Within r2SCAN+rVV10, the 151Eu Mössbauer spectrum of Rb4EuBr6 (R-3c) is found to have a Eu isomer shift δ (vs. EuF3) of -13.2 mm/s, a Eu quadrupole interaction eQV_zz of -0.33 mm/s, a principal component of the electric field gradient at the europium site of -0.26 ×10²¹ V/m² and an asymmetry parameter of the electric field gradient at Eu of 0.00.
The 151Eu Mössbauer spectrum of Ba2EuO4 (I4/mmm) was studied in r²SCAN, where its Eu isomer shift δ (vs. EuF3) equals 7.6 mm/s.
The 151Eu Mössbauer spectrum of Na3Eu(PO4)2 (C2/m) was studied in r²SCAN, where its Eu isomer shift δ (vs. EuF3) equals 0.4 mm/s.